First-principles data

Q: What does r2SCAN + SOC give for Cu2Ni15La2 (space group R-3m, No. 166)?
A: The magnetocrystalline anisotropy K is 0.93 MJ/m³, the MAE is 0.094 meV per magnetic atom, the anisotropy field is 7.3 T, the κ (magnetic hardness) is 3.38, the theoretical maximum energy product is 20 kJ/m³ and the spin magnetization μ₀M is 0.32 T.

Task: estimate the r2SCAN + SOC result for GaNi15Co4 (space group P4/mmm, No. 123).
Answer: magnetocrystalline anisotropy K 0.37 MJ/m³, κ (magnetic hardness) 0.71, theoretical maximum energy product 182 kJ/m³ and spin magnetization μ₀M 0.96 T

Task: estimate the r2SCAN + SOC result for Fe8Hf3Y (space group R3m, No. 160).
Answer: magnetocrystalline anisotropy K 0.98 MJ/m³, MAE 0.14 meV per magnetic atom, anisotropy field 2.6 T, κ (magnetic hardness) 1.18, theoretical maximum energy product 175 kJ/m³ and spin magnetization μ₀M 0.94 T

Task: estimate the r2SCAN + SOC result for AgCo2Hf2 (space group P4/mbm, No. 127).
Answer: magnetocrystalline anisotropy K 1.14 MJ/m³ and MAE 0.29 meV per magnetic atom

Q: What does r2SCAN + SOC give for CrCo2Ni (space group R-3m)?
A: The magnetocrystalline anisotropy K is 0.50 MJ/m³ and the MAE is 0.046 meV per magnetic atom.

Task: estimate the r2SCAN + SOC result for Fe3Tl2S4 (space group Ibam, No. 72).
Answer: magnetocrystalline anisotropy K 0.30 MJ/m³ and MAE 0.12 meV per magnetic atom

Q: What does r2SCAN + SOC give for AlFeMgO4 (space group Imma, No. 74)?
A: The magnetocrystalline anisotropy K is 0.14 MJ/m³ and the MAE is 0.062 meV per magnetic atom.

Task: estimate the r2SCAN + SOC result for manganese thiogallate (MnGa2S4) (space group Pm, No. 6).
Answer: magnetocrystalline anisotropy K 0.049 MJ/m³ and MAE 0.047 meV per magnetic atom

Task: estimate the r2SCAN + SOC result for Pt5Fe3 (space group Ibam, No. 72).
Answer: magnetocrystalline anisotropy K 3.94 MJ/m³, MAE 0.94 meV per magnetic atom, anisotropy field 8.3 T, κ (magnetic hardness) 1.86, theoretical maximum energy product 284 kJ/m³ and spin magnetization μ₀M 1.19 T

Q: What does r2SCAN + SOC give for Pt15CoMn4 (space group P4/mmm, No. 123)?
A: The magnetocrystalline anisotropy K is 0.60 MJ/m³, the MAE is 0.22 meV per magnetic atom, the anisotropy field is 1.8 T, the κ (magnetic hardness) is 1.01, the theoretical maximum energy product is 147 kJ/m³ and the spin magnetization μ₀M is 0.86 T.

Task: estimate the r2SCAN + SOC result for VSe2 (space group R3m).
Answer: magnetocrystalline anisotropy K -0.95 MJ/m³ and MAE -0.36 meV per magnetic atom

Task: estimate the r2SCAN + SOC result for ScFe12 (space group I4/mmm).
Answer: magnetocrystalline anisotropy K -0.18 MJ/m³, MAE -0.016 meV per magnetic atom and spin magnetization μ₀M 2.13 T